crystal  symmetry  method  result  measured
O5SiSrZr  C2/c  r2SCAN meta-GGA  energy above hull (E_hull) 18 meV per atom; E_coh 6.72 eV per atom; ρ_calc 4.41 g/cc  -
Al2AuCuSe4  I-42m  r2SCAN meta-GGA  energy above hull (E_hull) 83 meV per atom; E_coh 3.71 eV per atom; ρ_calc 5.72 g/cc; formation energy with SOC -0.629 eV per atom  -
I8In2Sn  C2/m  r2SCAN+rVV10  energy above hull (E_hull) 28 meV per atom; E_coh 2.41 eV per atom; ρ_calc 4.74 g/cc; formation energy with SOC -0.548 eV per atom  -
CaMn4O15Si5  P-1  r2SCAN+U  energy above hull (E_hull) 0.0 meV per atom; ρ_calc 3.60 g/cc  density = 3.6 g/cm³ (rhodonite, natural mineral)
KSb2TlZn2  P-3m1  r2SCAN+rVV10  energy above hull (E_hull) 17 meV per atom; E_coh 2.30 eV per atom; ρ_calc 5.77 g/cc; formation energy with SOC -0.248 eV per atom  -
CaINSr  R3m  r2SCAN+rVV10  energy above hull (E_hull) 14 meV per atom; E_coh 3.98 eV per atom; ρ_calc 4.56 g/cc; formation energy with SOC -1.367 eV per atom  -
C14H12Br2CdN4S2  P-1  r2SCAN+rVV10  energy above hull (E_hull) 240 meV per atom; E_coh 4.80 eV per atom; ρ_calc 2.22 g/cc  -
Br2I2In2Pb  C2/m  r2SCAN+rVV10  energy above hull (E_hull) 48 meV per atom; E_coh 2.74 eV per atom; ρ_calc 5.41 g/cc; formation energy with SOC -0.658 eV per atom  -